Computed values

BLYP gives strontium copper oxide (Sr2Cu3O5) [Cmmm] ((010) in-plane biaxial strain of +1%) a density of states within about 0.2 eV of the Fermi level of 0.318 states/eV per atom. HSE06 gives sodium lithium neptunium oxide (NaLi2NpO4) [Cm] a calculated least direct gap of 3.42 eV. r2SCAN+U predicts that barium manganese oxide (Ba2MnO3) [C2/c] has a rms displacement at 298 K (O, a) of 0.117 Å, a rms displacement at 298 K (O, b) of 0.101 Å and a rms displacement at 298 K (O, c) of 0.101 Å. r2SCAN predicts that luzonite Ga3AlAs4 (at 300 kelvin) has a frequency below which heat is carried (50%) of 53 cm-1 and a frequency below which heat is carried (90%) of 113 cm-1. r2SCAN gives La4Ir2Cu [C2/m] an absorption of a small sphere in water (400 to 700 nm) of 19 μm²/μm³ and an absorption of a small sphere in water (700 to 1350 nm) of 6.6 μm²/μm³. r2SCAN+rVV10 predicts that AgCuRe2O8 [C2/m] has a field gradient Vzz (Ag) of -19.0 ×10²¹ V/m², a field gradient's asymmetry (Ag) of 0.37, a field gradient Vzz (Cu) of 5.44 ×10²¹ V/m², a field gradient's asymmetry (Cu) of 0.03, a quadrupole coupling size (Cu) of 28.9 MHz and a highest NQR line (Cu) of 14.5 MHz. r2SCAN gives the La-Ag-Zn compound La3Ag2Zn2 [Immm] a field gradient Vzz (Ag) of 12.6 ×10²¹ V/m², a field gradient's asymmetry (Ag) of 0.36, a field gradient Vzz (Zn) of 6.15 ×10²¹ V/m², a field gradient's asymmetry (Zn) of 0.17, a quadrupole coupling size (Zn) of 18.2 MHz and a highest NQR line (Zn) of 5.42 MHz. r2SCAN with HSE06 band edges gives N replacing O (N_O) in SrAs2O6 [P-31m] a zero phonon line (hole capture at charge -1) of 3.12 eV, a relaxation energy (hole capture at charge -1) of 1.22 eV, a mean phonon energy (hole capture at charge -1) of 64 meV, a lower bound on the Huang Rhys factor (hole capture at charge -1) of 19.2, a classical barrier to nonradiative capture (hole capture at charge -1) of 0.73 eV and an emission peak if radiative (hole capture at charge -1) of 1.89 eV. r2SCAN+rVV10 with HSE06 band edges gives Dy replacing Cd (Dy_Cd) in Cu2CdGeTe3S [Cm] (remark: 4f levels left out) a transition level above valence band (+1/0) of 0.74 eV and a transition level below conduction band (+1/0) of 0.02 eV. r2SCAN with HSE06 band edges predicts that a PtGe contact on BAs(110) (remark: this method failed a lab check: a barrier's change between two contacts on one III–V crystal; this method failed a lab check: a barrier's change between two nitrides or other such compounds on Si or Ge) has an electron barrier of 1.50 eV and a hole barrier of 0.261 eV. r2SCAN predicts that lanthanum silver titanium oxide (LaAgTiO4) [P4/nmm] has a strongest infrared line of 305 cm-1, a strongest infrared line's intensity of 3027 km/mol, a total infrared intensity of 8326 km/mol and a highest polar longitudinal frequency of 845 cm-1. r2SCAN + SOC gives holes in the valence band of Ca2(SO3)(SO4) [P-1] (remark: The holes are so heavy that they may hop rather than move in bands, which the calculation assumes) a Seebeck coefficient at 600 K (doping 1e+18 per cm³) of 756 μV/K, a Seebeck coefficient at 600 K (doping 1e+19 per cm³) of 558 μV/K, a Seebeck coefficient at 600 K (doping 1e+20 per cm³) of 360 μV/K and a Seebeck coefficient at 600 K (doping 1e+21 per cm³) of 162 μV/K.